With r²SCAN, we obtain for Na2ScZrS4 (P2/m) a ΔE_hull of 14 meV per atom, a cohesive energy per atom of 4.83 eV per atom, a total DOS at the Fermi energy of 0.33 per eV per atom, an unenhanced Sommerfeld coefficient γ of 6.16 mJ/(mol K²) and a density ρ of 3.23 g/cm³. Calculations on monoclinic Sr3Ag7Sb4 (strontium silver antimonide) (No. 12) with r²SCAN yield a ΔE_hull of 62 meV per atom, a cohesive energy per atom of 3.05 eV per atom, a total DOS at the Fermi energy of 0.13 per eV per atom, an unenhanced Sommerfeld coefficient γ of 4.2 mJ/(mol K²), a density ρ of 7.32 g/cm³ and a formation enthalpy with spin-orbit coupling of -0.502 eV per atom. With r²SCAN, we obtain for monoclinic Zr4Ta2C5 (zirconium tantalum carbide) (No. 12) a ΔE_hull of 0.0 meV per atom, a cohesive energy per atom of 7.90 eV per atom, a total DOS at the Fermi energy of 0.25 per eV per atom, an unenhanced Sommerfeld coefficient γ of 6.6 mJ/(mol K²), a density ρ of 8.83 g/cm³ and a formation enthalpy with spin-orbit coupling of -0.921 eV per atom. With r²SCAN, we obtain for rhombohedral K4IO6 (No. 167) a ΔE_hull of 39 meV per atom, a cohesive energy per atom of 3.20 eV per atom, a total DOS at the Fermi energy of 0.52 per eV per atom, an unenhanced Sommerfeld coefficient γ of 13.5 mJ/(mol K²), a density ρ of 3.23 g/cm³ and a formation enthalpy with spin-orbit coupling of -1.220 eV per atom. With r²SCAN, we obtain for triclinic LiAg2ZnCl6 (lithium silver zinc chloride) (No. 1) a ΔE_hull of 45 meV per atom, a cohesive energy per atom of 2.74 eV per atom, a total DOS at the Fermi energy of 0.31 per eV per atom, an unenhanced Sommerfeld coefficient γ of 7.4 mJ/(mol K²) and a density ρ of 3.65 g/cm³. Calculations on orthorhombic ScCr6Ge6 (scandium chromium germanide) (No. 38) with r²SCAN yield a ΔE_hull of 0.0 meV per atom, a cohesive energy per atom of 3.88 eV per atom, a total DOS at the Fermi energy of 0.28 per eV per atom, an unenhanced Sommerfeld coefficient γ of 8.7 mJ/(mol K²) and a density ρ of 6.66 g/cm³. With r²SCAN, we obtain for orthorhombic CeNiSn2 intermetallic (No. 63) a ΔE_hull of 0.0 meV per atom, a cohesive energy per atom of 4.42 eV per atom, a total DOS at the Fermi energy of 0.55 per eV per atom, an unenhanced Sommerfeld coefficient γ of 5.20 mJ/(mol K²) and a density ρ of 7.84 g/cm³. Calculations on trigonal BaCaAu2Al2 intermetallic (No. 164) with r²SCAN yield a ΔE_hull of 87 meV per atom, a cohesive energy per atom of 3.66 eV per atom, a total DOS at the Fermi energy of 0.66 per eV per atom, an unenhanced Sommerfeld coefficient γ of 9.36 mJ/(mol K²), a density ρ of 6.85 g/cm³ and a formation enthalpy with spin-orbit coupling of -0.661 eV per atom. With r²SCAN, we obtain for tetragonal Sc5Ag4Zn intermetallic (No. 123) a ΔE_hull of 0.0 meV per atom, a cohesive energy per atom of 3.60 eV per atom, a total DOS at the Fermi energy of 0.69 per eV per atom, an unenhanced Sommerfeld coefficient γ of 16.3 mJ/(mol K²) and a density ρ of 6.11 g/cm³. With r²SCAN, we obtain for monoclinic Y4CNS2 (No. 10) a ΔE_hull of 14 meV per atom, a cohesive energy per atom of 6.20 eV per atom, a total DOS at the Fermi energy of 0.21 per eV per atom, an unenhanced Sommerfeld coefficient γ of 3.92 mJ/(mol K²) and a density ρ of 5.05 g/cm³. With r²SCAN, we obtain for tetragonal Mn2CoRu intermetallic (No. 123) a ΔE_hull of 34 meV per atom, a cohesive energy per atom of 4.51 eV per atom, a total DOS at the Fermi energy of 0.58 per eV per atom, an unenhanced Sommerfeld coefficient γ of 5.48 mJ/(mol K²) and a density ρ of 8.94 g/cm³. With r²SCAN, we obtain for tetragonal La2CuAu3Sn4 intermetallic (No. 115) a ΔE_hull of 8 meV per atom, a cohesive energy per atom of 4.13 eV per atom, a total DOS at the Fermi energy of 0.40 per eV per atom, an unenhanced Sommerfeld coefficient γ of 9.4 mJ/(mol K²), a density ρ of 9.80 g/cm³ and a formation enthalpy with spin-orbit coupling of -0.631 eV per atom. Calculations on cubic Zn2Pt2O7 (zinc platinum oxide) (No. 227) with r²SCAN yield a ΔE_hull of 126 meV per atom, a cohesive energy per atom of 3.94 eV per atom, a total DOS at the Fermi energy of 0.57 per eV per atom, an unenhanced Sommerfeld coefficient γ of 14.7 mJ/(mol K²), a density ρ of 8.86 g/cm³ and a formation enthalpy with spin-orbit coupling of -0.851 eV per atom. With r²SCAN, we obtain for monoclinic Pt5Ge2 (platinum germanide) (No. 15) a ΔE_hull of 3 meV per atom, a cohesive energy per atom of 5.53 eV per atom, a total DOS at the Fermi energy of 0.47 per eV per atom, an unenhanced Sommerfeld coefficient γ of 7.77 mJ/(mol K²), a density ρ of 16.4 g/cm³ and a formation enthalpy with spin-orbit coupling of -0.328 eV per atom. With r²SCAN, we obtain for cubic Mg3Mn2Ga intermetallic (No. 227) a ΔE_hull of 0.0 meV per atom, a cohesive energy per atom of 2.53 eV per atom, a total DOS at the Fermi energy of 0.38 per eV per atom, an unenhanced Sommerfeld coefficient γ of 5.40 mJ/(mol K²) and a density ρ of 3.78 g/cm³. With r²SCAN, we obtain for monoclinic SrPtIn intermetallic (No. 11) a ΔE_hull of 15 meV per atom, a cohesive energy per atom of 4.16 eV per atom, a total DOS at the Fermi energy of 0.54 per eV per atom, an unenhanced Sommerfeld coefficient γ of 3.84 mJ/(mol K²), a density ρ of 8.98 g/cm³ and a formation enthalpy with spin-orbit coupling of -0.838 eV per atom. Calculations on cubic Fe7PtN2 (iron platinum nitride) (No. 225) with r²SCAN yield a ΔE_hull of 11 meV per atom, a cohesive energy per atom of 4.94 eV per atom, a total DOS at the Fermi energy of 0.38 per eV per atom, an unenhanced Sommerfeld coefficient γ of 8.9 mJ/(mol K²), a density ρ of 9.14 g/cm³ and a formation enthalpy with spin-orbit coupling of -0.139 eV per atom. Calculations on orthorhombic YPtGe (yttrium platinum germanide) (No. 44) with r²SCAN yield a ΔE_hull of 0.0 meV per atom, a cohesive energy per atom of 5.80 eV per atom, a total DOS at the Fermi energy of 0.30 per eV per atom, an unenhanced Sommerfeld coefficient γ of 2.16 mJ/(mol K²), a density ρ of 10.17 g/cm³ and a formation enthalpy with spin-orbit coupling of -1.223 eV per atom. Calculations on Zr2Ir5Si3 (Cmc21) with r²SCAN yield a ΔE_hull of 87 meV per atom, a cohesive energy per atom of 7.04 eV per atom, a total DOS at the Fermi energy of 0.35 per eV per atom, an unenhanced Sommerfeld coefficient γ of 8.4 mJ/(mol K²), a density ρ of 13.49 g/cm³ and a formation enthalpy with spin-orbit coupling of -0.920 eV per atom. With r²SCAN, we obtain for rhombohedral BaPdAu2 intermetallic (No. 166) a ΔE_hull of 100 meV per atom, a cohesive energy per atom of 3.82 eV per atom, a total DOS at the Fermi energy of 0.52 per eV per atom, an unenhanced Sommerfeld coefficient γ of 4.92 mJ/(mol K²), a density ρ of 10.34 g/cm³ and a formation enthalpy with spin-orbit coupling of -0.576 eV per atom. With r²SCAN, we obtain for NbCuGa (Amm2) a ΔE_hull of 51 meV per atom, a cohesive energy per atom of 4.66 eV per atom, a total DOS at the Fermi energy of 0.36 per eV per atom, an unenhanced Sommerfeld coefficient γ of 2.55 mJ/(mol K²) and a density ρ of 8.72 g/cm³. Calculations on monoclinic La5NiFe4O15 (lanthanum nickel iron oxide) (No. 12) with r²SCAN+U yield a ΔE_hull of 10 meV per atom, a total DOS at the Fermi energy of 0.05 per eV per atom, an unenhanced Sommerfeld coefficient γ of 3.0 mJ/(mol K²) and a density ρ of 6.72 g/cm³. Calculations on orthorhombic ZnIn2GaSn2 intermetallic (No. 72) with r²SCAN yield a ΔE_hull of 126 meV per atom, a cohesive energy per atom of 2.48 eV per atom, a total DOS at the Fermi energy of 0.44 per eV per atom, an unenhanced Sommerfeld coefficient γ of 6.24 mJ/(mol K²), a density ρ of 6.78 g/cm³ and a formation enthalpy with spin-orbit coupling of 0.122 eV per atom. Calculations on Sc6PdIn5 (Cmmm) with r²SCAN yield a ΔE_hull of 60 meV per atom, a cohesive energy per atom of 3.93 eV per atom, a total DOS at the Fermi energy of 0.71 per eV per atom, an unenhanced Sommerfeld coefficient γ of 19.9 mJ/(mol K²) and a density ρ of 6.12 g/cm³. Calculations on triclinic TaMo4Se10 (tantalum molybdenum selenide) (No. 1) with r²SCAN+rVV10 yield a ΔE_hull of 6 meV per atom, a cohesive energy per atom of 4.74 eV per atom, a total DOS at the Fermi energy of 0.31 per eV per atom, an unenhanced Sommerfeld coefficient γ of 11.1 mJ/(mol K²), a density ρ of 7.24 g/cm³ and a formation enthalpy with spin-orbit coupling of -0.785 eV per atom. Calculations on tetragonal HfZrTa2Sn2 intermetallic (No. 107) with r²SCAN yield a ΔE_hull of 18 meV per atom, a cohesive energy per atom of 6.09 eV per atom, a total DOS at the Fermi energy of 0.44 per eV per atom, an unenhanced Sommerfeld coefficient γ of 6.18 mJ/(mol K²), a density ρ of 11.47 g/cm³ and a formation enthalpy with spin-orbit coupling of -0.346 eV per atom. With r²SCAN, we obtain for rhombohedral EuY2Cu2Al7 intermetallic (No. 166) a ΔE_hull of 0.0 meV per atom, a cohesive energy per atom of 4.12 eV per atom, a total DOS at the Fermi energy of 0.50 per eV per atom, an unenhanced Sommerfeld coefficient γ of 14.2 mJ/(mol K²) and a density ρ of 4.78 g/cm³. With r²SCAN, we obtain for hexagonal YMgZn intermetallic (No. 189) a ΔE_hull of 0.0 meV per atom, a cohesive energy per atom of 2.75 eV per atom, a total DOS at the Fermi energy of 0.71 per eV per atom, an unenhanced Sommerfeld coefficient γ of 5.01 mJ/(mol K²) and a density ρ of 4.37 g/cm³. With r²SCAN, we obtain for YRu2Ga3 (Cmcm) a ΔE_hull of 43 meV per atom, a cohesive energy per atom of 4.73 eV per atom, a total DOS at the Fermi energy of 0.53 per eV per atom, an unenhanced Sommerfeld coefficient γ of 7.56 mJ/(mol K²) and a density ρ of 8.01 g/cm³. Calculations on rhombohedral ScP2Se6 (No. 146) with r²SCAN+rVV10 yield a ΔE_hull of 45 meV per atom, a cohesive energy per atom of 3.61 eV per atom, a total DOS at the Fermi energy of 0.64 per eV per atom, an unenhanced Sommerfeld coefficient γ of 13.59 mJ/(mol K²) and a density ρ of 4.14 g/cm³. Calculations on monoclinic Ca8ZnGa2 intermetallic (No. 12) with r²SCAN yield a ΔE_hull of 9 meV per atom, a cohesive energy per atom of 2.44 eV per atom, a total DOS at the Fermi energy of 0.36 per eV per atom, an unenhanced Sommerfeld coefficient γ of 9.2 mJ/(mol K²) and a density ρ of 2.55 g/cm³. With r²SCAN, we obtain for tetragonal Ti2Pt2Cu2InAl (No. 115) a ΔE_hull of 6 meV per atom, a cohesive energy per atom of 4.97 eV per atom, a total DOS at the Fermi energy of 0.42 per eV per atom, an unenhanced Sommerfeld coefficient γ of 7.84 mJ/(mol K²), a density ρ of 10.41 g/cm³ and a formation enthalpy with spin-orbit coupling of -0.654 eV per atom.